First-principles data

1. AlBN2 (space group C2/m, #12): rev-vdW-DF2 volume of the conventional unit cell 174.3 Å³, number of formula units Z 4
2. Ba4CoRe2O12 (space group R-3m): PBE+U volume of the unit cell (hexagonal axes, 57 atoms) 806.6 Å³, volume per atom 14.15 Å³
3. MgMn3SeSTe2 (space group Cm, #8): HSE06 hybrid DFT unit cell volume 454.5 Å³, number of atoms in the cell 16
4. Mg3Y (space group Pm-3m, #221): WC unit cell volume 99.17 Å³, number of formula units Z 1
5. Ca2AgO3 (space group C2/m): r2SCAN meta-GGA cell volume 161.6 Å³, number of atoms in the cell 12
6. Be7Si2O11 (space group C222): r2SCAN meta-GGA cell volume V 637.6 Å³, number of formula units Z 4
7. L12 ZnPt3 (space group Pm-3m): r2SCAN meta-GGA unit-cell volume (Z = 1) 59.11 Å³
8. CdGeTeO6 (space group P312, #149): DFT-LDA cell volume V 103.5 Å³, number of atoms in the cell 9, volume per atom 11.50 Å³
9. ordered Sc0.5Ga0.5N (space group R-3m, #166): WC unit cell volume (hexagonal axes, 12 atoms) 125.0 Å³
10. Sc3TiAu4 (space group P4/mmm, #123): GGA-PBEsol conventional cell volume 146.8 Å³, number of atoms in the cell 8
11. Hf16Ni31HgAl16 (space group I-43m, #217): r2SCAN meta-GGA unit cell volume 1787 Å³, number of atoms in the cell 128, volume per atom 13.96 Å³
12. NiCoP2S6 (space group C2, #5): r2SCAN+rVV10 unit cell volume 374.8 Å³, number of formula units Z 2
13. NaV8S10 (space group Pmm2, #25): r2SCAN meta-GGA unit-cell volume 330.4 Å³, number of formula units Z 1
14. NiCu3Sb2 (space group P-4m2, #115): r2SCAN meta-GGA conventional cell volume 94.44 Å³, number of formula units Z 1
15. Tl2FeCl4 (space group P2_1, #4): r2SCAN+U+rVV10 cell volume 396.2 Å³, number of atoms in the cell 14
16. TbNi12B6 (space group R-3m, #166): r2SCAN meta-GGA volume of the unit cell (hexagonal axes) 562.0 Å³, number of formula units Z 3
17. Li3Hf2Cu3 (space group P4/mmm): r2SCAN meta-GGA cell volume V (Z = 1) 133.8 Å³
18. rhombohedral BaTiO3: HSE06 hybrid DFT unit cell volume (hexagonal axes) 194.1 Å³, number of formula units Z 3, volume per atom 12.94 Å³
19. K2Li2SSe (space group P4mm): WC volume of the conventional unit cell 135.7 Å³, number of formula units Z 1, volume per atom 22.62 Å³
20. C6H4ClIO2S (space group P2_1/c, #14): r2SCAN+rVV10 unit cell volume 823.8 Å³, number of atoms in the cell 60
21. MgCd5Se2Te4 (space group P3m1, #156): HSE06 hybrid DFT unit cell volume (12 atoms) 394.5 Å³
22. MgPt2In (space group I4/mmm): PET-OMat-S (machine-learned potential) unit cell volume 135.6 Å³, number of atoms in the cell 8
23. CdSnO3 (space group Pnma, #62): PET-OMat-S (machine-learned potential) unit cell volume 253.6 Å³, number of formula units Z 4, volume per atom 12.68 Å³
24. FeGaAl2 (space group P4_2/mnm, #136): GGA-PBE volume of the conventional unit cell 252.2 Å³, number of formula units Z 4